Computed values

We ran r2SCAN on KPrS2O8 [P-1] and found that its cell volume V (24 atoms) is 320.2 Å³.
We ran r2SCAN on BaAlGe [P63/mmc] and found that its cell volume V (6 atoms) is 170.2 Å³ and its volume per atom is 28.37 Å³.
When NbK3O2Se2 [Fmm2] is calculated with HSE06, the cell volume V (32 atoms) is 974.4 Å³.
We ran r2SCAN on RuTi4 [I4/m] and found that its cell volume V (Z = 2) is 160.3 Å³.